* Bi2Se2S (space group R-3m): r2SCAN+D4 unit-cell volume (hexagonal axes, 15 atoms) 424.8 Å³
* Ba2MgWS6 (space group Fm-3m): DFT (LDA) volume of the conventional unit cell 878.0 Å³, number of atoms in the cell 40
* Au6Ag2Ge (gold silver germanide) (space group Cmmm): PET-OMat-S (machine-learned potential) cell volume (Z = 2) 330.9 Å³
* InAlGa2O6 (indium aluminum gallium oxide) (space group R3): PET-MAD-S 1.6+D3(BJ) (machine-learned potential) unit cell volume (hexagonal axes) 300.1 Å³, number of atoms in the cell 30, volume per atom 10.00 Å³
* Al2Zn2S2Se3 (space group P-3m1): r2SCAN+D3(BJ) volume of the conventional unit cell (9 atoms) 188.7 Å³
* Cu-Ag-Zn compound Cu2AgZn (space group Pmmn): DFT (r2SCAN) unit cell volume 107.4 Å³, number of formula units Z 2, volume per atom 13.43 Å³
* PbBiAl2O5F (space group P4/m): DFT (r2SCAN) unit cell volume 532.8 Å³, number of atoms in the cell 40
* Cd3SeS2 (space group Fdd2): r2SCAN+rVV10 conventional cell volume (Z = 16) 2506 Å³
* LiWO3(OH)·H2O (space group Pc): r2SCAN+rVV10 volume of the conventional unit cell 201.6 Å³, number of atoms in the cell 20
* MgNiSnO4 (magnesium nickel tin oxide) (space group P4_122): DFT (r2SCAN) cell volume 319.8 Å³, number of formula units Z 4
* alpha-cristobalite GeO2 (space group P4_12_12): DFT (r2SCAN) conventional cell volume 176.2 Å³, number of atoms in the cell 12
* Mg5Se4Te (space group I4/m): DFT (r2SCAN) conventional cell volume 431.9 Å³, number of atoms in the cell 20
* Mn2PrSb3O12 (space group P3): r2SCAN+U cell volume V 227.3 Å³, number of formula units Z 1
* C10H9NO2 (space group P2_1): rVV10 unit cell volume 413.8 Å³, number of atoms in the cell 44
* NpFeB4 (space group Pbam): DFT (r2SCAN) volume of the unit cell (24 atoms) 233.3 Å³
* AgF (silver fluoride) (space group I4/mmm): DFT (PBE) volume of the unit cell 63.41 Å³, number of atoms in the cell 4
* Hg3SSe2 (space group C2/c): DFT (PBEsol) unit cell volume 607.7 Å³, number of atoms in the cell 24, volume per atom 25.32 Å³
* NaBTiO4 (space group I-4): hybrid DFT (HSE06) cell volume (Z = 2) 177.4 Å³, volume per atom 12.67 Å³
* W-Mo-Al compound W3Mo3Al2 (space group Pmm2): DFT (PBEsol) cell volume V 120.3 Å³, number of formula units Z 1
* Sc3CoSi2 (scandium cobalt silicide) (space group Pnma): DFT (r2SCAN) unit cell volume (24 atoms) 426.0 Å³
* BaGe (barium germanide) (space group Cmcm): DFT (PBEsol) unit-cell volume (8 atoms) 255.5 Å³, volume per atom 31.93 Å³
* delta-SnAu (space group P6_3/mmc): vdW-DF3-opt2 conventional cell volume (Z = 2) 93.16 Å³
* LiNd3CuHfS4O28Te4 (space group P1): r2SCAN+U unit cell volume (Z = 1) 598.5 Å³
* Mg-Pd compound Mg6Pd (space group Cmcm): DFT (r2SCAN) unit cell volume (Z = 4) 575.7 Å³